Simulation summary

1. TiRu3C (Pm-3m): SOGGA N(E) within ~0.2 eV of EF 0.262 states/eV per atom, G_VRH 193.8 GPa, Young's modulus E in the Hill approximation 479.1 GPa, second-order elastic constant C11 637.9 GPa, second-order elastic constant C12 134.8 GPa, second-order elastic constant C44 162.7 GPa
2. CuFeSe2 (P-4m2), lattice fixed to that of MnFeSe2: rVV10 N(E) within ~0.2 eV of EF 0.774 states/eV per atom, average Fermi velocity 2.372 10⁵ m/s, degree of spin polarisation around EF -6.07 %, largest single-site spin moment (m_max) 2.389 μ_B
3. BaAl2Si2 (I4/mmm): DFT (LDA) N(E) within ~0.2 eV of EF 0.238 states/eV per atom
4. CuPd6AuSn4 (P-3m1), (10-10) surface, 7.8 Å film: DFT-HSE06 (remark: doubtful) N(E) within ~0.2 eV of EF 0.344 states/eV per atom
5. Fe2RuCd3 (P4/mmm): PBEsol+SOC N(E) within ~0.2 eV of EF 0.840 states/eV per atom, largest single-site spin moment (m_max) 2.599 μ_B, largest magnitude of the atomic orbital moment μL 0.127 μ_B
6. BaZnIn6 (P4/mmm): DFT-PBEsol N(E) within ~0.2 eV of EF 0.299 states/eV per atom
7. TiCrP (P-62m), biaxial ε∥ = +0.8%, (0001) plane: LAK N(E) within ~0.2 eV of EF 0.494 states/eV per atom
8. Nb5W4Co (P4/mmm), biaxial ε∥ = +3%, (100) plane: WC (remark: not the ground state; doubtful) N(E) within ~0.2 eV of EF 0.793 states/eV per atom
9. Cu2GeTe3 (Imm2), -1.5% uniaxial strain along [001]: r2SCAN-L N(E) within ~0.2 eV of EF 0.177 states/eV per atom
10. Hf2ZnC (P63/mmc): DFT-PBEsol N(E) within ~0.2 eV of EF 0.620 states/eV per atom, G_VRH 70.62 GPa, Young's modulus E in the Hill approximation 179.8 GPa, second-order elastic constant C11 274.4 GPa, second-order elastic constant C12 94.01 GPa, second-order elastic constant C13 62.58 GPa
11. NiAuSn (I4/mmm), ε_[100] = -0.75%, uniaxial: DFT (LDA) N(E) within ~0.2 eV of EF 0.651 states/eV per atom, strain energy Es 0.318 meV per atom, uniaxial stress (tension positive) -0.766 GPa
12. KPd2P2 (I4/mmm): BEEF-vdW N(E) within ~0.2 eV of EF 0.487 states/eV per atom, G_VRH 19.12 GPa, Young's modulus E in the Hill approximation 48.40 GPa, second-order elastic constant C11 94.13 GPa, second-order elastic constant C12 13.12 GPa, second-order elastic constant C13 18.85 GPa